* hexagonal Al$_{3}$CuPd$_{2}$Hf$_{3}$ in #189: DFT-r2SCAN minimum copper–aluminum bond distance d$_{min}$ 2.49 Å, minimum palladium–aluminum bond distance d$_{min}$ 2.70 Å, minimum hafnium–palladium bond distance d$_{min}$ 2.79 Å
* face-centered cubic Au(111)/tetragonal SrO$_{2}$(001) stack: r2SCAN+rVV10 with HSE06 band edges (remark: this method failed a lab check: a barrier's change between two metals on one substrate) n-type barrier height 3.02 eV, p-type barrier height 1.68 eV
* monoclinic C$_{10}$H$_{10}$Li$_{2}$O$_{8}$S$_{2}$ in #14: r2SCAN+rVV10 46 component of the elastic stiffness tensor in Voigt notation 3.3 GPa
* tetragonal Rh$_{3}$RuLa$_{2}$Si$_{4}$ in #115: DFT-r2SCAN ⟨V$_{Bader}$⟩(La) 20.3 Å3, ⟨V$_{Bader}$⟩(Ru) 19.1 Å3, ⟨V$_{Bader}$⟩(Rh) 19.1 Å3, ⟨V$_{Bader}$⟩(Si) 15.0 Å3
* Mn3FeB4 in Pm: DFT-r2SCAN 46 component of the elastic stiffness tensor in Voigt notation -5.9 GPa
* tetragonal AlGaCdS$_{4}$ in #82: DFT-r2SCAN ΔE$_{hull}$ 1 meV atom⁻¹, crystal binding energy relative to isolated atoms 3.76 eV atom⁻¹, density 3.52 g/cm³
* tetragonal HfBaN$_{2}$ in #129: DFT-PBEsol minimum optical phonon frequency ω$_{min}$ at the Γ point (imaginary modes negative) 66.21 1/cm
* cubic MgAg(100)/hexagonal WC(10$\bar{1}$0): r2SCAN+rVV10 interface separation energy 2.62 J/m², shortest film–substrate distance 2.17 Å, junction contact potential -2.01 eV
* monoclinic Zr$_{2}$HfScP$_{4}$ in #10: DFT-r2SCAN L* 66, a* coordinate in CIELAB color space 1, CIELAB b* -3, CIE 1976 a,b chroma 3
* monoclinic V$_{2}$O$_{5}$ in #12, (311)-oriented surface, O termination above V and O, from the bulk band edges: DFT-r2SCAN E$_{vac}$ − E$_{VBM}$ 8.61 eV
* trigonal AlGeP in #156, (10$\bar{1}$1)-oriented surface, Al termination above P, from the bulk band edges: DFT-r2SCAN surface EA 4.54 eV
* Zn₂EuP₂ in #164: revPBE cell volume per atom 20.4 Å³ per atom
* monoclinic InNiSr$_{3}$O$_{6}$ in #15: r2SCAN+U shifted to the HSE06 gap calculated energy difference ΔE (absorption onset minus band gap) 0.18 eV, direct absorption edge (α = 10 μm⁻¹) 3.39 eV, absorption coefficient at 589 nm from direct transitions 0.00 per μm, ideal solar cell efficiency for a 0.5 μm thick absorber with direct absorption only 8.8 %
* MgGeO$_{3}$ ilmenite, vacancy on the Mg sublattice, growth conditions giving the lowest defect formation energy: r2SCAN with HSE06 band edges (remark: further charges may be stable) formation energy at the VBM for charge state +2 2.00 eV, formation energy at the VBM for charge state +1 3.29 eV, formation energy at the VBM for charge state 0 4.73 eV, formation energy at the VBM for charge state -1 5.64 eV, formation energy at the VBM for charge state -2 7.94 eV
* orthorhombic PtY$_{4}$Te$_{3}$ in #65: r2SCAN+rVV10 ⟨q$_{Bader}$⟩(Y) 1.73 e, ⟨q$_{Bader}$⟩(Pt) -2.55 e, ⟨q$_{Bader}$⟩(Te) -1.45 e
* tetragonal In$_{5}$HfMg$_{4}$ in #123: DFT-r2SCAN absorptive part of the interband relative permittivity at 0.5 eV 112, absorptive part of the interband relative permittivity at 0.75 eV 72, absorptive part of the interband relative permittivity at 1 eV 58, absorptive part of the interband relative permittivity at 1.25 eV 44, absorptive part of the interband relative permittivity at 1.5 eV 32, absorptive part of the interband relative permittivity at 2 eV 24
* trigonal Mg$_{5}$CaP$_{4}$ in #164: DFT-r2SCAN harmonic average of the effective mass of holes over crystal directions 0.362 m_e, arithmetic mean of the Voigt and Reuss shear moduli 36.61 GPa, Young's modulus (Voigt–Reuss–Hill average) 92.30 GPa, C11 123.7 GPa, C12 52.06 GPa
* tetragonal OsRuGd$_{2}$P$_{2}$O$_{2}$ in #115: DFT-r2SCAN Drude plasma frequency 2.93 eV, Fermi-surface rms average of v$_{F}$ 5.03 ×10⁵ m/s, ρ$_{0λ}$ product 30.5 ×10⁻¹⁶ Ω m², lowest free-carrier plasma energy 0.37 eV, max. plasma freq. 3.58 eV, ρλ product along the best axis 20.5 ×10⁻¹⁶ Ω m²
* orthorhombic FeB$_{4}$O$_{7}$ in #63: r2SCAN+U formation enthalpy -2.46 eV atom⁻¹
* trigonal Al$_{3}$La$_{6}$Se$_{14}$ in #143: r2SCAN+rVV10 cell volume per atom 26.1 Å³ per atom
* NiUS3 in Pnma: DFT-r2SCAN magnetisation μ$_{0M}$ 0.25 T, degree of spin polarisation at the Fermi energy 72 %
* trigonal CdCa$_{2}$Te$_{3}$ in #164: DFT-HSE06 (remark: doubtful: it includes the strain energy of another functional's geometry) formation enthalpy -1.33 eV atom⁻¹
* monoclinic Ta$_{2}$HfTe$_{6}$ in #12, free-standing 2D crystal, 1 layer thick: HSE06+D3(BJ) calculated energy gap 0.00 eV
* tetragonal Ag$_{2}$Mg$_{2}$Sr in #139: DFT-r2SCAN hyperbolic window width 0.00 eV, average interband ε₂ between 800 and 2500 nm 39
* AgHg2AlTe4 in I-42m, Ag vacancy: DD-RSH-CAM (−1/0) charge transition level above the VBM 0.02 eV, (−1/0) charge transition level below the CBM 1.19 eV
* orthorhombic Co$_{2}$Hf$_{3}$ in #71: DFT-r2SCAN Re ε$_{r}$ at 633 nm wavelength 0.24, imaginary part of the dielectric function at 633 nm 28
* chalcopyrite CuBSe$_{2}$: r2SCAN with spin–orbit coupling S$_{undoped}$(900 K) with DOS scattering -552 μV K⁻¹
* cubic NpS in #225: DFT-r2SCAN magnetic moment 2.09 μB per atom
* Rh2HfIn in I4/mmm: DFT-r2SCAN density of states at the Fermi level 0.28 per eV per atom
* Cd2OS in Cmc21: DFT-r2SCAN maximum longitudinal piezoelectric stress coefficient 1.40 C/m2, maximum longitudinal piezoelectric strain coefficient 47.5 pC/N, largest shear piezoelectric strain coefficient 58.5 pC/N, absolute value of the hydrostatic piezoelectric modulus d$_{h}$ 11.0 pC/N, longitudinal piezoelectric g constant maximised over direction 252 mV m/N, maximum piezoelectric coupling k² for the thickness mode 17.3 %
* LiC2O2 in C2/m: DFT-HSE06 minimum optical phonon frequency ω$_{min}$ at the Γ point (imaginary modes negative) 89.10 1/cm
* triclinic C$_{17}$H$_{14}$Cl$_{2}$N$_{2}$O$_{2}$ in #2: r2SCAN+rVV10 per-atom electron population of the occupied N(2p) states 3.4, centroid of the occupied N 2p PDOS (E$_{VBM}$ = 0) -5.56 eV, per-atom electron population of the occupied Cl(3p) states 5.1, centroid of the occupied Cl 3p PDOS (E$_{VBM}$ = 0) -4.00 eV